SnMgNa2S4 [P2/m] was studied in r²SCAN, where its unit-cell volume equals 161.3 Å³ and its number of formula units Z equals 1. Within HSE, InGaNBi [Pmn21] is found to have a volume of the unit cell (8 atoms) of 176.8 Å³. Within r²SCAN+rVV10, TaO2I [Cm] is found to have a volume of the conventional unit cell (Z = 4) of 318.1 Å³ and a volume per atom of 19.88 Å³. Ge4SiC [P3m1] was studied in GAM, where its unit cell volume (Z = 1) equals 118.5 Å³. Within r²SCAN, CdMg3S4 [Pm-3m] is found to have a unit cell volume (8 atoms) of 147.6 Å³. Within r²SCAN, Pt2PdSi4 [R-3m] is found to have a cell volume V (hexagonal axes, 21 atoms) of 334.5 Å³. Within r²SCAN, Li6Cl2IBr3 [P1] is found to have a unit cell volume (Z = 1) of 295.1 Å³. RbFeO2 (rubidium ferrite) [Fd-3m] was studied in r²SCAN+U, where its cell volume V (Z = 8) equals 609.6 Å³. As2SeSBr2 [Pm] was studied in r²SCAN+D3(BJ), where its unit cell volume equals 156.4 Å³ and its number of atoms in the cell equals 6. CsIO3 [R3m] was studied in LDA, where its volume of the conventional unit cell (hexagonal axes) equals 262.5 Å³, its number of formula units Z equals 3 and its volume per atom equals 17.50 Å³. full-Heusler SnMnPd2 was studied in r²SCAN, where its unit-cell volume (Z = 4) equals 260.8 Å³. Within GGA-PBE, wurtzite aluminum nitride is found to have a unit-cell volume of 42.58 Å³ and a number of formula units Z of 2. Within LDA, Sn2NiAg5 [Pmm2] is found to have a cell volume (Z = 1) of 133.0 Å³. Within r²SCAN, Sc3CaLi4 [Cmmm] is found to have a conventional cell volume (Z = 2) of 375.4 Å³. InScN2 [P2/m] was studied in GGA-PBEsol, where its unit-cell volume (12 atoms) equals 142.1 Å³ and its volume per atom equals 11.84 Å³. Within PET-OMat-S (machine-learned potential), Al5Cu2IrRu [Pmm2] is found to have a unit cell volume of 149.2 Å³, a number of atoms in the cell of 9 and a volume per atom of 16.57 Å³. BiSr3O6 [R-3] was studied in GGA-PBEsol, where its volume of the unit cell (hexagonal axes, Z = 3) equals 491.2 Å³. Y3LiCu2 [P4/mmm] was studied in optB88-vdW, where its volume of the conventional unit cell (6 atoms) equals 132.8 Å³ and its volume per atom equals 22.13 Å³. Within rev-vdW-DF2, Li2ZrN2 (lithium zirconium nitride) [P-3m1] is found to have a cell volume V (5 atoms) of 50.50 Å³. Within GGA-PBEsol, MgCdZn2Te4 [I-4m2] is found to have a unit cell volume of 394.9 Å³, a number of atoms in the cell of 16 and a volume per atom of 24.68 Å³. Within GGA-PBEsol, V2Nb3N5 [Amm2] is found to have a unit cell volume (20 atoms) of 195.4 Å³. Within GGA-PBEsol, Li3Sb (lithium antimonide) [Immm] is found to have a volume of the conventional unit cell of 136.5 Å³ and a number of atoms in the cell of 8. Within vdW-DF3-opt1, Cu3Sn [I4/mmm] is found to have a conventional cell volume of 111.6 Å³ and a number of formula units Z of 2. Within SCAN+rVV10, Mg5STe4 [Imm2] is found to have a cell volume V of 615.4 Å³, a number of atoms in the cell of 20 and a volume per atom of 30.77 Å³. Within SevenNet-l3i5 (machine-learned potential), AgF2H [R-3m] is found to have a cell volume (hexagonal axes, 12 atoms) of 178.9 Å³. MgTe (magnesium telluride) [Fm-3m] was studied in GGA-PBE, where its unit cell volume equals 213.5 Å³ and its number of formula units Z equals 4. Within r²SCAN+rVV10, BiLi5Se4 [Immm] is found to have a cell volume (20 atoms) of 429.2 Å³. Pt2GeSi [Pmma] was studied in PET-OMAD-S (machine-learned potential), where its unit-cell volume equals 120.8 Å³ and its number of formula units Z equals 2. VP (vanadium phosphide) [I41md] was studied in r²SCAN, where its conventional cell volume (Z = 4) equals 105.4 Å³ and its volume per atom equals 13.17 Å³. Within PET-MAD-S 1.6 (machine-learned potential), Al2InCdSc2Ag2 [Cmmm] is found to have a unit cell volume of 308.7 Å³ and a number of atoms in the cell of 16. Within r²SCAN, Pt2ThB2C [I4/mmm] is found to have a conventional cell volume (Z = 2) of 159.8 Å³. Within r²SCAN+U, VLaKO4 [P4/nmm] is found to have a volume of the conventional unit cell (Z = 2) of 194.2 Å³.